Computed values

Calculations on ScV3O4Br4 (space group Fmm2) with r²SCAN+D3(BJ)-ATM (remark: another spin order may be lower) yield a total magnetic moment of 6.0 μB per formula unit.

With r²SCAN+rVV10, we obtain for Tl2Hg2CdTe4 (space group C2/c) a total magnetic moment of 0.00 μB per formula unit.

Calculations on BaGeIrO6 (space group P-31c) with r2SCAN meta-GGA (remark: the magnetic order is undecided) yield a total magnetic moment of 0.00 μB per formula unit.

With HSE06 hybrid DFT, we obtain for pyrochlore cadmium osmate a total magnetic moment of 0.00 μB per formula unit.

Calculations on Nb5Si3 (pentaniobium trisilicide) (space group I4/mcm) with r2SCAN meta-GGA yield a total magnetic moment of 0.00 μB per formula unit.

With r2SCAN meta-GGA, we obtain for KSi (space group P-43n) a total magnetic moment of 0.00 μB per formula unit.

With r²SCANh, we obtain for Mo4SiO8 (space group F-43m) a total magnetic moment of 0.00 μB per formula unit.

Calculations on NaLiMnI3Br (space group P1) with DFT (PBEsol) (remark: another spin order may be lower) yield a total magnetic moment of 5.00 μB per formula unit.

With r2SCAN meta-GGA, we obtain for Ti3GeN2 (space group P63/mmc) a total magnetic moment of 0.00 μB per formula unit.

Calculations on LiSrP (space group P63/mmc) with r²SCANh yield a total magnetic moment of 0.00 μB per formula unit.

Calculations on Ga12O17F (space group Cm) with r2SCAN meta-GGA yield a total magnetic moment of 0.00 μB per formula unit.

Calculations on KP8 (space group P2/c) with r²SCAN+rVV10 yield a total magnetic moment of 0.00 μB per formula unit.

Calculations on V3Te (space group Pm-3n) with r2SCAN meta-GGA yield a total magnetic moment of 0.00 μB per formula unit.

Calculations on Mn3TeO6 (trimanganese tellurate) (space group R-3) with LDA+U (remark: not the ground state) yield a total magnetic moment of 15.0 μB per formula unit.

Calculations on K3CoO4 (space group I-43m) with r²SCAN+U yield a total magnetic moment of 0.00 μB per formula unit.

Calculations on LaFe3Sn2 (space group P6/mmm) with PBE+rVV10L (remark: another spin order may be lower) yield a total magnetic moment of 6.12 μB per formula unit.

Calculations on Y4Ti4Sn3Ge (space group I4mm) with DFT (PBEsol) (remark: another spin order may be lower) yield a total magnetic moment of 0.54 μB per formula unit.

With r2SCAN meta-GGA, we obtain for Au2VO3 (space group C2/c) a total magnetic moment of 0.3 μB per formula unit.

Calculations on Ca2FeH6 (dicalcium iron hexahydride) (space group Fm-3m) with r2SCAN meta-GGA yield a total magnetic moment of 0.00 μB per formula unit.

Calculations on Ce2AsI2 (space group P-3m1) with r²SCAN+rVV10 yield a total magnetic moment of 2.34 μB per formula unit.

Calculations on LaCu2Al4Si (space group Pmm2) with r²SCAN+rVV10 yield a total magnetic moment of 0.00 μB per formula unit.

Calculations on TlSbSe2 (space group P21/c) with r²SCAN+rVV10 yield a total magnetic moment of 0.00 μB per formula unit.

With r2SCAN meta-GGA, we obtain for PtGa (space group Pm-3m) a total magnetic moment of 0.00 μB per formula unit.

With rev-vdW-DF2, we obtain for VSnPtS6 (space group P3m1) (remark: another spin order may be lower) a total magnetic moment of 1.08 μB per formula unit.

With r2SCAN meta-GGA, we obtain for Sr2Ga2Te5 (space group Pbca) a total magnetic moment of 0.00 μB per formula unit.

Calculations on Mg2PdB2 (space group R-3m) with r2SCAN meta-GGA yield a total magnetic moment of 0.00 μB per formula unit.

With DFT (PBEsol), we obtain for AgMn4O8 (space group R-3m) (remark: another spin order may be lower) a total magnetic moment of 11.00 μB per formula unit.

Calculations on ThTc3C (space group Pm-3m) with r²SCAN+rVV10 yield a total magnetic moment of 0.00 μB per formula unit.

Calculations on NaCa2PuS4 (space group P2/m) with r2SCAN meta-GGA yield a total magnetic moment of 5.00 μB per formula unit.

With DFT (PBEsol), we obtain for hexagonal Mn3Sn (space group P63/mmc) (remark: other calculations of this phase find no net moment) a total magnetic moment of 4.99 μB per formula unit.

Calculations on Hg2TiI6 (space group P-1) with vdW-DF3-opt2 yield a total magnetic moment of 0.00 μB per formula unit.

With r²SCAN+rVV10, we obtain for hexagonal barium titanium selenide a total magnetic moment of 0.00 μB per formula unit.